Lu4SiCCl4 (space group P2/m) | SCAN+rVV10 | cell volume: 219.3 Å³ | number of atoms in the cell: 10
NbSe$_2$I$_2$ (space group C2/m) | r2SCAN+D3(BJ) | cell volume (20 atoms): 604.0 Å³
Rh$_4$Co$_6$NiRu (space group P-1) | PBEsol | cell volume (Z = 1): 142.1 Å³
CaHfN$_2$ (space group R-3m) | PBEsol | unit cell volume (hexagonal axes, Z = 3): 153.0 Å³
SnGeSeTe (space group R3m) | PBEsol | cell volume (hexagonal axes): 316.4 Å³ | number of atoms in the cell: 12
Ga$_2$CO (space group P3m1) | PET-OMat-S (machine-learned potential) | cell volume V: 51.09 Å³ | number of formula units Z: 1
spinel MnRh$_2$O$_4$ | CHGNet 0.3.0 (machine-learned potential) | volume of the unit cell (Z = 8): 668.7 Å³
ScMnGe (space group Pnma) | r²SCAN | volume of the unit cell: 208.8 Å³ | number of atoms in the cell: 12 | volume per atom: 17.40 Å³